{"compound": "monoclinic Ga₂In₂AsP₃", "space_group": "C2", "method": "PET-OMAD-S (machine-learned potential)", "unit-cell volume (16 atoms) [Å³]": 371.8, "volume per atom [Å³]": 23.24}
{"compound": "orthorhombic Nb₂LaCsO₇", "space_group": "Pmc2₁", "method": "r2SCAN", "unit cell volume [Å³]": 343.9, "number of atoms in the cell": 22}
{"compound": "rhombohedral Al₃B₄N₆As", "space_group": "R3m", "method": "r2SCAN", "volume of the conventional unit cell (hexagonal axes) [Å³]": 376.8, "number of atoms in the cell": 42}
{"compound": "Cu2TiF6", "space_group": "P-31m", "method": "MS2", "conventional cell volume [Å³]": 105.7, "number of formula units Z": 1}
{"compound": "cubic RuMnV₂", "space_group": "Fm-3m", "method": "r2SCAN", "unit-cell volume [Å³]": 214.9, "number of formula units Z": 4}
{"compound": "MgCdHgSe3", "space_group": "P3m1", "method": "LDA", "conventional cell volume [Å³]": 163.1, "number of atoms in the cell": 6, "volume per atom [Å³]": 27.18}
{"compound": "orthorhombic IrRuLaAsP", "space_group": "C222₁", "method": "r2SCAN", "cell volume V [Å³]": 374.6, "number of formula units Z": 4, "volume per atom [Å³]": 18.73}
{"compound": "trigonal GaIn₂Sb₂As", "space_group": "P3m1", "method": "PBEsol", "volume of the conventional unit cell [Å³]": 183.0, "number of atoms in the cell": 6}
{"compound": "La2Bi2O4I3Br", "space_group": "I4mm", "method": "rev-vdW-DF2", "conventional cell volume (24 atoms) [Å³]": 594.2, "volume per atom [Å³]": 24.76}
{"compound": "tetragonal SnSiC₂", "space_group": "P-4m2", "method": "optB88-vdW", "unit-cell volume (4 atoms) [Å³]": 53.02}
{"compound": "ThRu2SiP", "space_group": "I4mm", "method": "PBEsol", "unit cell volume [Å³]": 164.4, "number of formula units Z": 2, "volume per atom [Å³]": 16.44}
{"compound": "monoclinic BiGaZr₅", "space_group": "C2/m", "method": "r2SCAN", "unit cell volume (28 atoms) [Å³]": 626.6}
{"compound": "tetragonal AuAg₂Cu", "space_group": "I4/mmm", "method": "r2SCAN", "conventional cell volume [Å³]": 254.2, "number of atoms in the cell": 16}
{"compound": "monoclinic Al₆Cu₃Ni₂Co", "space_group": "Pm", "method": "MACE-MPA-0 (machine-learned potential)", "unit cell volume (12 atoms) [Å³]": 148.9}
{"compound": "monoclinic Ir₂RuNi₂", "space_group": "C2/m", "method": "r2SCAN+rVV10", "cell volume (Z = 2) [Å³]": 125.5}
{"compound": "orthorhombic FeSc₃", "space_group": "Pnma", "method": "r2SCAN", "unit cell volume [Å³]": 332.5, "number of atoms in the cell": 16}
{"compound": "triclinic In₂TeSe", "space_group": "P1", "method": "vdW-DF3-opt2", "unit cell volume [Å³]": 118.5, "number of formula units Z": 1, "volume per atom [Å³]": 29.62}
{"compound": "rhombohedral SiGe", "space_group": "R-3m", "method": "SevenNet-l3i5 (machine-learned potential)", "cell volume V (hexagonal axes) [Å³]": 262.9, "number of formula units Z": 6}
{"compound": "DyLuCu2O2Se2", "space_group": "P4mm", "method": "r2SCAN", "conventional cell volume (Z = 1) [Å³]": 128.2, "volume per atom [Å³]": 16.02}
{"compound": "tetragonal GeO₂", "space_group": "I-42d", "method": "r2SCAN", "cell volume V [Å³]": 192.1, "number of atoms in the cell": 12, "volume per atom [Å³]": 16.01}
{"compound": "orthorhombic Ga₅SbP₄", "space_group": "Imm2", "method": "HSE06", "unit cell volume [Å³]": 437.6, "number of formula units Z": 2}
{"compound": "BaGa4Se7", "space_group": "Pc", "method": "r2SCAN", "volume of the unit cell (Z = 2) [Å³]": 645.6}
{"compound": "rhombohedral Re₃ScCdN₆", "space_group": "R3", "method": "PBE", "conventional cell volume (hexagonal axes) [Å³]": 383.5, "number of atoms in the cell": 33}
{"compound": "HfTaN2", "space_group": "P-3m1", "method": "PET-OMat-S (machine-learned potential)", "unit cell volume (Z = 1) [Å³]": 46.17, "volume per atom [Å³]": 11.54}
{"compound": "chalcostibite CuSbS₂", "space_group": "Pnma", "method": "PBE", "unit cell volume [Å³]": 341.1, "number of atoms in the cell": 16}
{"compound": "cubic BiBa₃O", "space_group": "Pm-3m", "method": "r2SCAN", "unit-cell volume [Å³]": 161.3, "number of formula units Z": 1}
{"compound": "HfTaMoNb2C5", "space_group": "Imm2", "method": "PET-MAD-S 1.6 (machine-learned potential)", "conventional cell volume [Å³]": 224.7, "number of formula units Z": 2}
{"compound": "monoclinic Fe₃Na₂O₆", "space_group": "C2/m", "method": "r2SCAN", "unit cell volume (22 atoms) [Å³]": 248.6, "volume per atom [Å³]": 11.30}
{"compound": "hexagonal TlCa₂", "space_group": "P6₃/mmc", "method": "r2SCAN", "cell volume V [Å³]": 188.9, "number of atoms in the cell": 6}
{"compound": "triclinic Pd₃CuO₆", "space_group": "P1", "method": "r2SCAN+U", "cell volume (Z = 1) [Å³]": 112.8}
{"compound": "orthorhombic Pb₂SeTe", "space_group": "Pmm2", "method": "SCAN", "cell volume (4 atoms) [Å³]": 129.1}
{"compound": "tetragonal Hg₂GeSe₄", "space_group": "I-42m", "method": "HSE06", "cell volume [Å³]": 406.1, "number of formula units Z": 2}